Calculated properties

crystal & symmetry & functional & remark & result \\
\hline
La3PdO6 & R-3 & r²SCAN & - & elastic stiffness C15 4.7 GPa \\
Mg$_4$BaSi$_3$ & P4/mmm & r²SCAN & - & elastic stiffness C11 120 GPa; elastic stiffness C12 21.9 GPa; elastic stiffness C13 26.4 GPa; elastic stiffness C33 109 GPa; elastic stiffness C44 51.2 GPa; elastic stiffness C66 46.2 GPa \\
Pt$_{11}$Zr$_9$ & I4/m & r²SCAN & elastically unstable & elastic stiffness C11 190 GPa; elastic stiffness C12 177 GPa; elastic stiffness C13 147 GPa; elastic stiffness C33 246 GPa; elastic stiffness C44 28.3 GPa; elastic stiffness C66 -5.1 GPa \\
NbYCa$_2$O$_6$ & Pc & r²SCAN & - & elastic stiffness C44 65.2 GPa; elastic stiffness C55 72.9 GPa; elastic stiffness C66 57.4 GPa; elastic stiffness C15 -2.0 GPa; elastic stiffness C25 -13.3 GPa; elastic stiffness C35 16.9 GPa \\
Y4ScAl5 & P4/mmm & r²SCAN & - & elastic stiffness C11 87.3 GPa; elastic stiffness C12 56.6 GPa; elastic stiffness C13 60.9 GPa; elastic stiffness C33 84.1 GPa; elastic stiffness C44 73.5 GPa; elastic stiffness C66 75.2 GPa \\
ScZrAu4 & P4/mmm & r²SCAN & - & elastic stiffness C11 178 GPa; elastic stiffness C12 141 GPa; elastic stiffness C13 105 GPa; elastic stiffness C33 277 GPa; elastic stiffness C44 62.2 GPa; elastic stiffness C66 98.5 GPa \\
Co$_2$Y$_3$Ge$_3$ & Cmcm & r²SCAN & - & elastic stiffness C11 205 GPa; elastic stiffness C12 67.5 GPa; elastic stiffness C13 47.1 GPa; elastic stiffness C22 164 GPa; elastic stiffness C23 46.0 GPa; elastic stiffness C33 196 GPa \\
CrPO4 & Pnma & r2SCAN+U & - & elastic stiffness C11 309 GPa; elastic stiffness C12 93.9 GPa; elastic stiffness C13 101 GPa; elastic stiffness C22 193 GPa; elastic stiffness C23 60.5 GPa; elastic stiffness C33 208 GPa \\
AuAgBaS$_2$ & Cmme & r²SCAN & - & elastic stiffness C44 24.5 GPa; elastic stiffness C55 28.3 GPa; elastic stiffness C66 7.3 GPa \\
AgMgSc$_3$ & Cmcm & r²SCAN & - & elastic stiffness C44 57.3 GPa; elastic stiffness C55 26.6 GPa; elastic stiffness C66 54.7 GPa \\
Y3CuZn2 & P4/mmm & r²SCAN & - & elastic stiffness C11 106 GPa; elastic stiffness C12 48.9 GPa; elastic stiffness C13 49.2 GPa; elastic stiffness C33 104 GPa; elastic stiffness C44 41.0 GPa; elastic stiffness C66 43.1 GPa \\
InAl4Sb5 & Imm2 & r2SCAN+rVV10 & - & elastic stiffness C44 38.5 GPa; elastic stiffness C55 38.4 GPa; elastic stiffness C66 20.6 GPa \\
HfP$_2$S$_7$ & Fddd & r2SCAN+rVV10 & - & elastic stiffness C11 23.5 GPa; elastic stiffness C12 13.6 GPa; elastic stiffness C13 4.8 GPa; elastic stiffness C22 39.8 GPa; elastic stiffness C23 7.9 GPa; elastic stiffness C33 76.8 GPa \\
CuPtMg$_4$La$_2$ & Amm2 & r²SCAN & - & elastic stiffness C44 27.6 GPa; elastic stiffness C55 31.4 GPa; elastic stiffness C66 50.3 GPa \\
VO$_2$ (vanadium dioxide) & C2/c & r2SCAN+U & - & elastic stiffness C44 95.7 GPa; elastic stiffness C55 59.4 GPa; elastic stiffness C66 61.4 GPa; elastic stiffness C15 -8.6 GPa; elastic stiffness C25 -22.6 GPa; elastic stiffness C35 12.6 GPa \\
Ca$_4$GeN$_4$ & P2$_1$/c & r²SCAN & - & elastic stiffness C11 165 GPa; elastic stiffness C12 56.3 GPa; elastic stiffness C13 64.6 GPa; elastic stiffness C22 184 GPa; elastic stiffness C23 37.3 GPa; elastic stiffness C33 156 GPa \\